1. KHoS2 in R-3m, holes: r²SCAN with spin–orbit coupling Seebeck coefficient at 300 K (doping 1e+18 per cm³) 496 μV/K, Seebeck coefficient at 300 K (doping 1e+19 per cm³) 304 μV/K, Seebeck coefficient at 300 K (doping 1e+20 per cm³) 152 μV/K, Seebeck coefficient at 300 K (doping 1e+21 per cm³) 47 μV/K
2. diantimony pentoxide (Sb2O5) in C2/c, #15, p-type conduction: r²SCAN with spin–orbit coupling (remark: The undoped crystal's own electrons and holes change the coefficient by 10 μV/K or more up to 10¹⁸ per cm³ at 900 K, and the second set's often at heavier doping and lower temperature too. Those values hang on the gap, and on giving electrons and holes the same relaxation time. r2SCAN usually makes a gap too narrow. HSE06 gives these bands a gap of 2.34 eV) Seebeck coefficient at 300 K (doping 1e+18 per cm³) 727 μV/K, Seebeck coefficient at 300 K (doping 1e+19 per cm³) 529 μV/K, Seebeck coefficient at 300 K (doping 1e+20 per cm³) 336 μV/K, Seebeck coefficient at 300 K (doping 1e+21 per cm³) 167 μV/K
3. thulium(III) hydride (TmH3) in P-3c1, #165, p-type conduction: HSE Seebeck coefficient at 300 K (doping 1e+18 per cm³) 213 μV/K, Seebeck coefficient at 300 K (doping 1e+19 per cm³) 165 μV/K, Seebeck coefficient at 300 K (doping 1e+20 per cm³) 47 μV/K
4. stillwellite-type barium borophosphate, p-type conduction: r²SCAN with spin–orbit coupling Seebeck coefficient at 300 K (doping 1e+18 per cm³) 616 μV/K, Seebeck coefficient at 300 K (doping 1e+19 per cm³) 418 μV/K, Seebeck coefficient at 300 K (doping 1e+20 per cm³) 231 μV/K, Seebeck coefficient at 300 K (doping 1e+21 per cm³) 81 μV/K
5. ScTiTaO6 in P42nm, holes: r²SCAN with spin–orbit coupling Seebeck coefficient at 300 K (doping 1e+18 per cm³) 587 μV/K, Seebeck coefficient at 300 K (doping 1e+19 per cm³) 389 μV/K, Seebeck coefficient at 300 K (doping 1e+20 per cm³) 199 μV/K, Seebeck coefficient at 300 K (doping 1e+21 per cm³) 56 μV/K
6. La2AgP2O in C2/m, electrons: r²SCAN with spin–orbit coupling (remark: The undoped crystal's own electrons and holes change the coefficient by 10 μV/K or more up to 10¹⁹ per cm³ at 600 K and up to 10²⁰ at 900 K, and the second set's often at heavier doping and lower temperature too. Those values, of which some even have their sign reversed, hang on the gap, and on giving electrons and holes the same relaxation time. r2SCAN usually makes a gap too narrow. HSE06 gives these bands a gap of 0.57 eV) Seebeck coefficient at 300 K (doping 1e+18 per cm³) -473 μV/K, Seebeck coefficient at 300 K (doping 1e+19 per cm³) -280 μV/K, Seebeck coefficient at 300 K (doping 1e+20 per cm³) -112 μV/K, Seebeck coefficient at 300 K (doping 1e+21 per cm³) -26 μV/K
7. K3VO(CO3)(O2)2 in Cm, #8, p-type conduction: r²SCAN with spin–orbit coupling (remark: The holes are so heavy that they may hop rather than move in bands, which the calculation assumes) Seebeck coefficient at 300 K (doping 1e+18 per cm³) 786 μV/K, Seebeck coefficient at 300 K (doping 1e+19 per cm³) 587 μV/K, Seebeck coefficient at 300 K (doping 1e+20 per cm³) 388 μV/K, Seebeck coefficient at 300 K (doping 1e+21 per cm³) 184 μV/K
8. Ag6SbAsS6 in R3, #146, electrons in the conduction band: HSE06 with spin–orbit coupling Seebeck coefficient at 300 K (doping 1e+18 per cm³) -481 μV/K, Seebeck coefficient at 300 K (doping 1e+19 per cm³) -286 μV/K, Seebeck coefficient at 300 K (doping 1e+20 per cm³) -117 μV/K, Seebeck coefficient at 300 K (doping 1e+21 per cm³) -43 μV/K
9. Sn3S4 in C2/m, holes: r²SCAN with spin–orbit coupling (remark: The undoped crystal's own electrons and holes change the coefficient by 10 μV/K or more up to 10¹⁸ per cm³ at 600 K and up to 10¹⁹ at 900 K, and the second set's often at heavier doping and lower temperature too. Those values, of which some even have their sign reversed, hang on the gap, and on giving electrons and holes the same relaxation time. r2SCAN usually makes a gap too narrow. HSE06 gives these bands a gap of 0.73 eV) Seebeck coefficient at 300 K (doping 1e+18 per cm³) 404 μV/K, Seebeck coefficient at 300 K (doping 1e+19 per cm³) 215 μV/K, Seebeck coefficient at 300 K (doping 1e+20 per cm³) 83 μV/K, Seebeck coefficient at 300 K (doping 1e+21 per cm³) 49 μV/K
10. Sr3TeSe2 in Immm, #71, electrons in the conduction band: r²SCAN with spin–orbit coupling Seebeck coefficient at 300 K (doping 1e+18 per cm³) -487 μV/K, Seebeck coefficient at 300 K (doping 1e+19 per cm³) -292 μV/K, Seebeck coefficient at 300 K (doping 1e+20 per cm³) -120 μV/K, Seebeck coefficient at 300 K (doping 1e+21 per cm³) -29 μV/K
11. Hg2SnSiAs4 in I-4, #82, p-type conduction: r²SCAN with spin–orbit coupling (remark: The undoped crystal's own electrons and holes change the coefficient by 10 μV/K or more up to 10¹⁹ per cm³ at 300 K, up to 10²⁰ at 600 K and up to 10²⁰ at 900 K, and the second set's often at heavier doping and lower temperature too. Those values, of which some even have their sign reversed, hang on the gap, and on giving electrons and holes the same relaxation time. r2SCAN usually makes a gap too narrow) Seebeck coefficient at 300 K (doping 1e+18 per cm³) -18 μV/K, Seebeck coefficient at 300 K (doping 1e+19 per cm³) 182 μV/K, Seebeck coefficient at 300 K (doping 1e+20 per cm³) 117 μV/K, Seebeck coefficient at 300 K (doping 1e+21 per cm³) 43 μV/K
12. TaVO5 in P21/c, #14, p-type conduction: HSE Seebeck coefficient at 300 K (doping 1e+18 per cm³) 691 μV/K, Seebeck coefficient at 300 K (doping 1e+19 per cm³) 493 μV/K, Seebeck coefficient at 300 K (doping 1e+20 per cm³) 296 μV/K, Seebeck coefficient at 300 K (doping 1e+21 per cm³) 109 μV/K